DFT results

Ga2O7Pt2 (No. 12), temperature: 300 by HSE06 hybrid DFT => relative weight of the four-phonon channel in the scattering of phonons that carry heat, from HSE06-based Boltzmann transport at 300 K 4.8 %, Λ50 at 300 K (phonon BTE, HSE06) 87.6 nm
GaO5SnV (No. 2), temperature: 300 by HSE06 hybrid DFT => relative weight of the four-phonon channel in the scattering of phonons that carry heat, from HSE06-based Boltzmann transport at 300 K 3.4 %, Λ50 at 300 K (phonon BTE, HSE06) 65.9 nm